Simulation summary

formula; symmetry; theory; result
Cd3MgS2Se2; Cmm2; MACE-MPA-0 (machine-learned potential); volume of the unit cell (16 atoms) 438.9 Å³
Al2Au2Se3Te; C2; DFT-PBEsol; "volume of the unit cell 396.9 Å³; number of formula units Z 2; volume per atom 24.81 Å³"
CuGeSm; P63/mmc; DFT-r2SCAN; "volume of the unit cell 120.1 Å³; number of formula units Z 2"
Ag9Li; Pmmm; DFT-r2SCAN; "volume of the unit cell 170.7 Å³; number of atoms in the cell 10"
N4Rb2TiW; I-4; PBEsol0+SOC; volume of the unit cell (Z = 2) 288.7 Å³
CaHgNi4; F-43m; OFR2; "volume of the unit cell 334.2 Å³; number of atoms in the cell 24"
W2GeSi3; Amm2; PET-OMat-S (machine-learned potential); volume of the unit cell (12 atoms) 169.0 Å³
Al2Cd2F2GeO8Si; C2; MS1; "volume of the unit cell (32 atoms) 355.9 Å³; volume per atom 11.12 Å³"
dicesium zinc tetrachloride; P21/m; PET-OMat-S (machine-learned potential); "volume of the unit cell (14 atoms) 525.4 Å³; volume per atom 37.53 Å³"
BiKMg; P4/nmm; r2SCAN+rVV10; volume of the unit cell (Z = 2) 197.9 Å³
Cd11Zn4AlPTe15; Cm; HSEsol; volume of the unit cell (Z = 2) 2014 Å³
B4Ce2Ir3Ru3; P6/mmm; DFT-r2SCAN; volume of the unit cell (Z = 1) 159.7 Å³
CrN2Ta; P4/mmm; DFT-PBE; volume of the unit cell (Z = 1) 40.27 Å³
Ta3Ti; Fm-3m; DFT-r2SCAN; volume of the unit cell (Z = 4) 285.8 Å³
Ruddlesden-Popper O4Sr2Zr; -; DFT-PBE; "volume of the unit cell 222.6 Å³; number of atoms in the cell 14"
L12 NbRu3; Pm-3m; DFT-PBEsol; "volume of the unit cell 57.08 Å³; number of formula units Z 1; volume per atom 14.27 Å³"